First-principles data

At the MS2 level, InCo2Ti (#225) shows a formation enthalpy of -0.39 eV atom⁻¹. According to r2SCAN+rVV10, a random mixed crystal of Sn0.75Rh0.25S (#62) (remark: The cell didn't keep the structure that is given, since its atoms moved up to 2.5 Å from their sites, so its values are those of a distorted form) has a formation enthalpy of -0.44 eV atom⁻¹. According to DFT-r2SCAN, BiSnCu2 (#187) has a formation enthalpy of 0.09 eV atom⁻¹. According to MS0, Zn4S2SeTe (#115) has a formation enthalpy of -0.65 eV atom⁻¹. According to DFT-r2SCAN, Rb2Pb3O6 (C2/m) has a formation enthalpy of -1.21 eV atom⁻¹. At the r2SCAN+D3(BJ)-ATM level, CaSr3Br8 (#139) shows a formation enthalpy of -2.56 eV atom⁻¹. At the SevenNet-l3i5 (machine-learned potential) level, RhTa3Hf2 (#166) shows a formation enthalpy of -0.17 eV atom⁻¹. At the DFT-HSE06 level, SrMg2Au (Cmcm) (remark: doubtful: it includes the strain energy of another functional's geometry) shows a formation enthalpy of -0.47 eV atom⁻¹. At the r2SCAN+rVV10 level, C8H12FeK2N12 (#148) shows a formation enthalpy of -0.23 eV atom⁻¹. At the revPBE+D3 level, Li2O (Fm-3m) shows a formation enthalpy of -2.02 eV atom⁻¹. Measurements on Li2O (Fm-3m) find a formation enthalpy of -596 kJ/mol, or -2.06 eV/atom (298 K). According to DFT (LDA), InFrO2 (#122) (remark: doubtful: it includes the strain energy of another functional's geometry) has a formation enthalpy of -1.71 eV atom⁻¹. At the DFT-r2SCAN level, Ga2Ni2Mg (#127) shows a formation enthalpy of -0.32 eV atom⁻¹. At the r2SCAN+rVV10 level, TcCsH2Br8 (#2) shows a formation enthalpy of -0.66 eV atom⁻¹. At the DFT-PBEsol level, Al2SrS2Se2 (#66) shows a formation enthalpy of -1.36 eV atom⁻¹. At the DFT-r2SCAN level, Pd3Ge (I4/mmm) shows a formation enthalpy of -0.31 eV atom⁻¹. At the DFT-r2SCAN level, ThP2N4 (#5) shows a formation enthalpy of -0.95 eV atom⁻¹. At the r2SCAN+rVV10 level, LiClO4·3H2O (P63mc) shows a formation enthalpy of -0.94 eV atom⁻¹. In experiments on it, the formation enthalpy is -1298 kJ/mol for LiClO4(H2O)3 (hexagonal). According to r2SCAN+U, a random mixed crystal of YTi0.5Al0.5O3 (#62) has a formation enthalpy of -3.64 eV atom⁻¹. According to DFT-r2SCAN, LaBaF5 (#123) has a formation enthalpy of -4.35 eV atom⁻¹. At the SOGGA level, HgCd3S3Se (#123) (remark: doubtful: it includes the strain energy of another functional's geometry) shows a formation enthalpy of -0.38 eV atom⁻¹. At the DFT-PBEsol level, Cu2ZnTiS4 (I-42m) shows a formation enthalpy of -0.77 eV atom⁻¹. At the DFT-r2SCAN level, NaLaOsH6 (F-43m) shows a formation enthalpy of -0.59 eV atom⁻¹. At the DFT-r2SCAN level, NiTiGeSi (#31) shows a formation enthalpy of -0.39 eV atom⁻¹. At the r2SCAN+rVV10 level, ScTl2P2S7 (#5) shows a formation enthalpy of -0.82 eV atom⁻¹.